First-principles data

formula; space group; case; method; remark; result
Co20Ta3B6; Fm-3m; -; r2SCAN meta-GGA; -; "largest atomic magnetic moment 1.44 μ_B; Js 0.92 T; absolute value of the spin polarization at EF 65 %; energy advantage of parallel spin alignment over the best alternative arrangement 28 meV per magnetic atom"
Lu5Sn3; P63/mcm; -; r2SCAN meta-GGA; -; "imaginary part of the dielectric constant due to interband transitions at 0.5 eV 25; imaginary part of the dielectric constant due to interband transitions at 0.75 eV 21; imaginary part of the dielectric constant due to interband transitions at 1 eV 23; imaginary part of the dielectric constant due to interband transitions at 1.25 eV 20; imaginary part of the dielectric constant due to interband transitions at 1.5 eV 17; imaginary part of the dielectric constant due to interband transitions at 2 eV 23"
RhV2Te6; C2/m; -; r2SCAN+rVV10; -; theoretical band gap including spin-orbit coupling 0.00 eV
spinel In2MgS4; -; S on the In site (S_In), Δμ at the growth limit of lowest defect ΔHf; r2SCAN with HSE06 band edges; further charges may be stable; "formation energy in the +1 charge state with the Fermi level at the valence band maximum 1.14 eV; formation energy in the 0 charge state with the Fermi level at the valence band maximum 2.41 eV; formation energy in the -1 charge state with the Fermi level at the valence band maximum 4.25 eV; formation energy in the -2 charge state with the Fermi level at the valence band maximum 6.57 eV; formation energy in the -3 charge state with the Fermi level at the valence band maximum 8.77 eV"
InAgY2; Fm-3m; -; r2SCAN meta-GGA; -; "shortest Y–Ag bond length 3.21 Å; shortest Y–In bond length 3.21 Å"
Sn4Ge4SeS7; P1; -; rev-vdW-DF2; -; cell volume per atom 23.1 Å³/atom
I-WCu2S4; I-42m; (001)-oriented surface, top layer 2 S, then Cu2W, from the bulk band edges; r2SCAN+rVV10; -; surface electron affinity χ 4.23 eV
Ca3La2Ag2ZrF18; P3; no spin; PBE0; -; ΔEf -3.68 eV/atom
SnPbTe2; R3m; -; HSE06 with spin–orbit coupling; -; "intrinsic Scc(600 K) -166 uV/K; intrinsic Scc(900 K) -134 uV/K"
LiMgInMo3O12; P-1; (01-1) surface, ending in 3 O over 2 O and LiMgInO; r2SCAN meta-GGA; -; surface formation energy 0.31 J m-2
NiCuZn; C2/c; -; r2SCAN meta-GGA; -; "second-order elastic constant C44 52.2 GPa; second-order elastic constant C55 51.0 GPa; second-order elastic constant C66 72.5 GPa; second-order elastic constant C15 30.5 GPa; second-order elastic constant C25 -33.0 GPa; second-order elastic constant C35 0.0 GPa"
ZnPt6Ru; P4/mmm; -; r2SCAN meta-GGA; -; "average Bader charge of Ru 0.62 e; average Bader charge of Pt -0.23 e; average Bader charge of Zn 0.79 e"
α-V2Zn2O7; -; -; GW (G0W0 from r2SCAN); -; "theoretical minimum vertical gap between the valence and conduction bands 4.67 eV; spectral weight of the quasiparticle peak at the VBM 0.74; CBM quasiparticle weight Z 0.73; theoretical band gap including spin-orbit coupling 4.56 eV; theoretical lowest direct bandgap including spin-orbit interaction 4.67 eV"
zircon-type VGdO4; -; -; SevenNet-l3i5 (machine-learned potential); -; lowest optical phonon frequency at Γ (imaginary shown as negative) 94.32 1/cm
FeNbTi4; C2/m; -; r2SCAN with spin–orbit coupling; -; magnetization due to electron spin 0.08 T
CuGa5S8; C2; -; r2SCAN meta-GGA; signs depend on the cell's orientation; "piezo constant e34 -0.07 C/m²; piezo constant e36 0.03 C/m²"
Pt2SSe3; -; neutral S-on-Se antisite (site 6 of 6) in a sheet, 36-atom cell; HISS; -; "theoretical widest gap in the density of states around EF 2.378 eV; theoretical energy gap between occupied and unoccupied states 2.378 eV"
Cr5Se6S2; P-3m1; -; r2SCAN with spin–orbit coupling; -; "magnetic anisotropy energy density 0.73 MJ/m³; E_MCA 0.23 meV per magnetic atom; μ₀H_a 5.0 T; magnetic hardness parameter 2.59; theoretical maximum energy product 27 kJ/m³; magnetization due to electron spin 0.37 T"
BeNaB3O6; Pna2_1; mobile electrons; r2SCAN with spin–orbit coupling; -; "thermoelectric power (TEP) at room temperature with doping of 1e+18 per cubic centimetre -429 uV/K; thermoelectric power (TEP) at room temperature with doping of 1e+19 per cubic centimetre -236 uV/K; thermoelectric power (TEP) at room temperature with doping of 1e+20 per cubic centimetre -82 uV/K"
Ta3N; R-3c; (02-21)-oriented surface; r2SCAN meta-GGA; -; workfunction 3.95 eV
Na2V2Br5Cl; Amm2; -; HSE06 hybrid DFT; not the ground state; lowest optical phonon frequency at Γ (imaginary shown as negative) -62.26 1/cm
Sn3K6As5; Pmmn; -; r2SCAN+rVV10; -; "As 4s-band center vs. VBM (occupied states) -9.91 eV; occupation n_4p per As atom 4.1; As 4p-band center vs. VBM (occupied states) -1.70 eV"
GaCoDy3Se7; P6_3; -; r2SCAN meta-GGA; -; "Dy root mean square displacement (1D RMSD) at 0 K 0.037 Å; Co root mean square displacement (1D RMSD) at 0 K 0.050 Å; Ga root mean square displacement (1D RMSD) at 0 K 0.042 Å; Se root mean square displacement (1D RMSD) at 0 K 0.042 Å"
BiLaO2Te; I4mm; p-type carriers; r2SCAN with spin–orbit coupling; The undoped crystal's own electrons and holes change the coefficient by 10 μV/K or more up to 10¹⁸ per cm³ at 600 K and up to 10¹⁹ at 900 K, and the second set's often at heavier doping and lower temperature too. Those values hang on the gap, and on giving electrons and holes the same relaxation time. r2SCAN usually makes a gap too narrow. HSE06 gives these bands a gap of 1.01 eV; "maximum PF/τ at room temperature 47 ×10¹⁰ W/(m K² s); maximum PF/τ at 600 K 91 ×10¹⁰ W/(m K² s); maximum PF/τ at 900 K 120 ×10¹⁰ W/(m K² s)"
GaAlNb7TaGe2; P1; -; vdW-DF2; -; "density of electronic states g(E) within roughly 0.4 eV on either side of the Fermi level 0.778 states/eV per atom; excess enthalpy over a mechanical mixture of P422 Ta8AlGaGe2 and P422 Nb8AlGaGe2 -0.723 meV atom⁻¹"
In4N2PAs; Pm; [010], [001] shear strain component = +2.25%; DFT (PBEsol); -; lowest optical phonon frequency at Γ (imaginary shown as negative) 37.31 1/cm
CoTa2Si2; C2/m; (100)-oriented surface, 16.8 Å thick film; optPBE-vdW; -; workfunction 4.50 eV
YHBrCl; R3m; -; r2SCAN+rVV10; -; "average Bader charge of Y 2.04 e; average Bader charge of H -0.64 e; average Bader charge of Br -0.67 e; average Bader charge of Cl -0.73 e"
RuSc4Sb; P2_1/m; -; r2SCAN meta-GGA; -; theoretical band gap Eg 0.00 eV
GaCuCo2Sc4; R-3m; -; r2SCAN meta-GGA; -; "occupation n_3d per Sc atom 1.9; occupied Sc 3d band centre relative to EF -1.79 eV; occupation n_3d per Co atom 7.8; occupied Co 3d band centre relative to EF -2.05 eV; occupation n_3d per Cu atom 9.7; occupied Cu 3d band centre relative to EF -3.38 eV"
AgAsS; Pnma; p-type carriers; r2SCAN with spin–orbit coupling; The undoped crystal's own electrons and holes change the coefficient by 10 μV/K or more up to 10¹⁸ per cm³ at 300 K, up to 10¹⁹ at 600 K and up to 10²⁰ at 900 K, and the second set's often at heavier doping and lower temperature too. Those values, of which some even have their sign reversed, hang on the gap, and on giving electrons and holes the same relaxation time. r2SCAN usually makes a gap too narrow. HSE06 gives these bands a gap of 0.60 eV; "highest power factor normalised by the relaxation time at room temperature with a Seebeck coefficient of magnitude no less than 100 microvolts per K 3.2 ×10¹⁰ W/(m K² s); highest power factor normalised by the relaxation time at 600 K with a Seebeck coefficient of magnitude no less than 100 microvolts per K 8.5 ×10¹⁰ W/(m K² s)"
InSmBa2Te5; Cmc2_1; -; r2SCAN+rVV10; -; "second-order elastic constant C44 14.3 GPa; second-order elastic constant C55 29.9 GPa; second-order elastic constant C66 19.1 GPa"